First-principles data

| formula | symmetry | system | functional | remark | result | observed |
|---|---|---|---|---|---|---|
| Sn5Ge4C3 | P3m1 | - | PET-OMAD-S (machine-learned potential) | - | minimum optical phonon frequency ω_min at the Γ point (imaginary modes negative) -30.54 cm⁻¹ | - |
| NaLa2(CO3)3F | P-6m2, hexagonal | - | r2SCAN | signs depend on the cell's orientation | piezoelectric tensor component e22 -0.56 C/m² | - |
| V3S(101)/TiO2(101) [P42/mnm] | - | - | r2SCAN+rVV10 | - | minimum atom–atom distance between film and substrate 1.92 Å; interfacial dipole energy -0.63 eV | - |
| Sc5ZrRh6 | Cmmm | - | r2SCAN | - | Sc-3d N(EF) per eV per Sc atom 0.35; Zr-4d N(EF) per eV per Zr atom 0.53; Rh-4d N(EF) per eV per Rh atom 0.44 | - |
| NaAgTcCl6 | P-31c, trigonal | - | r2SCAN | - | density of states effective mass for electrons 4.2 mₑ; NC (300 K) 2.2e+20 cm⁻³; energy separation to the next conduction band of the same spin 0.00 eV; effective mass of a hole (m*h) 4.1 mₑ; effective hole mass for density of states calculations 4.9 mₑ; effective density of states at the valence band edge at 300 K 2.7e+20 cm⁻³ | - |
| BaPtZn | P63/mmc, hexagonal | - | r2SCAN | - | mean density of states in a window of roughly ±0.4 eV centred on EF 0.415 states/eV per atom | - |
| BaCuCr2O8 | P-1 | - | r2SCAN with spin–orbit coupling | - | spin part of the magnetisation 0.07 T | - |
| Ni3Mo2O8(TeO3) | C2/m, monoclinic | - | r2SCAN+U and HSE06 | - | frequency ω of the strongest infrared-active mode 598 cm⁻¹; absolute infrared intensity of the most intense band 2492 km/mol; total infrared intensity 12366 km/mol; highest LO frequency of the IR-active modes 984 cm⁻¹ | - |
| ZrV6P4 | P-6m2 | (11-20) surface, ending in P over 2 V | r2SCAN | - | site-projected magnetic moment of the outermost V atoms 1.65 μB | - |
| Sr2LaSbO6 | P21/c | - | r2SCAN | - | ρ 5.85 g/cm3; ΔE vs. competing phases -5 meV/atom; E_coh 5.56 eV/atom | Sr2LaSbO6 (cubic, Fm-3m): density 5.91 g/cm³ |
| KSbSe2 | P-1 | - | r2SCAN+rVV10 | - | bulk modulus 21 GPa | - |
| Pd2B | Pnnm, orthorhombic | (110)-oriented surface | PBEsol | - | work function 4.50 eV | - |
| barium metaniobate | Pbam, orthorhombic | Mo dopant on a Nb site | r2SCAN with HSE06 band edges | - | ZPL energy for hole capture by the 0 charge state 3.15 eV; structural relaxation energy after a defect of charge 0 captures a hole 0.88 eV; average vibrational quantum for hole capture by a center of charge 0 80 meV; Huang–Rhys factor (lower bound) for hole capture in the 0 charge state 10.9; crossing-point barrier for nonradiative multiphonon hole capture by the center in charge state 0 1.47 eV; emission peak energy for radiative hole capture in charge state 0 2.27 eV | - |
| LaNi4Ag | F-43m, cubic | - | LDA | - | mean density of states in a window of roughly ±0.2 eV centred on EF 1.026 states/eV per atom | - |
| Ba2SrUO6 | P21/c, monoclinic | - | r2SCAN shifted to the HSE06 gap with spin–orbit coupling | - | refractive index at 48° from [001] at a wavelength of 589 nm 1.95; refractive index along the b axis at 589 nm 1.95; n (λ = 589 nm, E at 13° to a) 1.97 | - |
| Ba6TeSe3S2 | C2/m, monoclinic | - | HSE06 | - | calculated direct band gap 2.59 eV; calculated band gap in the presence of spin-orbit coupling 2.35 eV; calculated Eg^dir (with SOC) 2.40 eV | - |
| Pd4Ag3Zn | I4/mmm, tetragonal | - | r2SCAN | - | resistivity–mean free path product along the worst axis 16.2 ×10⁻¹⁶ Ω m² | - |
| CsWF6 | C2/c | - | r2SCAN+U shifted to the HSE06 gap | - | calculated absorption onset energy minus bandgap 3.92 eV; photon energy at which the direct absorption coefficient reaches 10 μm⁻¹ 6.36 eV; 589 nm absorption coefficient due to k-conserving transitions 0.00 per μm; η_max of an ideal 0.5 μm thick solar cell (direct transitions only) 0.7 % | - |
| hexagonal GaN(11-20)/trigonal GeO2(10-10) | - | - | r2SCAN+rVV10 | - | minimum atom–atom distance between film and substrate 1.82 Å; interfacial dipole energy -1.51 eV | - |
| NaScAsPO7 | P1 | - | r2SCAN | - | volume per atom 12.4 Å³/atom | - |
| Ti2Se3 | Cc, monoclinic | - | r2SCAN | - | maximum spin moment within an atomic sphere 0.50 μB; average spin splitting within 1 eV below the valence band maximum 0.025 eV; average spin splitting in the lowest 1 eV of unoccupied states 0.026 eV; relative energy of the lowest-lying non-altermagnetic spin structure (lowest altermagnet taken as zero) 0.2 meV per magnetic atom | - |
| BP | R-3m | - | r2SCAN | - | highest LO frequency of the IR-active modes 767 cm⁻¹ | BP (sphalerite, F-43m): zone-centre LO phonon 831 cm⁻¹ |
| Pd5Au | C2/m, monoclinic | - | r2SCAN | - | resistivity–mean free path product along the worst axis 8.61 ×10⁻¹⁶ Ω m²; degree of transport spin polarisation 12 % | - |
| TiFe6Al | P4/mmm, tetragonal | - | r2SCAN | - | reflectivity for light of wavelength 450 nm 56 %; reflectivity for light of wavelength 550 nm 56 %; reflectivity for light of wavelength 633 nm 60 %; reflectivity for light of wavelength 650 nm 61 % | - |
| Ba2TiSe4 | Pnma, orthorhombic | - | HSE06 | - | calculated direct band gap 2.36 eV; calculated band gap in the presence of spin-orbit coupling 2.34 eV | - |
| Ba4PdZn3 | Pmm2, orthorhombic | - | r2SCAN | - | superconducting pairing gap 0.26 meV; relative spread of the superconducting gap 40 %; London length λL 100 nm; superconducting coherence length 150 nm; phonon-enhanced Sommerfeld coefficient 29 mJ/(K² mol of formula units); N(EF) for both spins 0.88 per eV per atom | - |
| BaCdPF | P4/nmm, tetragonal | - | HSE06 with spin–orbit coupling | - | intrinsic charge-carrier density (ni, 900 K) 7.5e+14 cm⁻³ | - |
| BaCo(SeO4)2 | R-3, rhombohedral | - | r2SCAN+U | - | effective density of states at the valence band edge at 300 K 7.5e+20 cm⁻³; valence-band separation Ev1 − Ev2 within the VBM spin channel 0.07 eV; ΔE to VB top of opposite spin 0.36 eV | - |
| BaHf4N6 | Cmcm, orthorhombic | - | HSE06 | - | calculated band gap 1.25 eV | - |
| La4Ru3 | C2/m | - | r2SCAN | metallic, and in good metals electrons carry most of the heat | bulk/shear modulus ratio 4.96; longitudinal sound velocity vL 3.08 km s⁻¹; transverse acoustic velocity 1.23 km s⁻¹; average sound velocity 1.39 km s⁻¹; Debye temperature (ΘD) 142 K; minimum lattice thermal conductivity 0.36 W/m·K | - |
| Li5Mn11O24 | C2/m, monoclinic | - | r2SCAN+U | - | enthalpy of formation -1.97 eV/atom | - |
| PbBi2Te4 on GeSe | - | - | r2SCAN+rVV10 | unreliable, as it has next to no gap | areal binding energy 18.2 meV/Å²; van der Waals gap 3.33 Å; interface dipole potential step 0.00191 eV | - |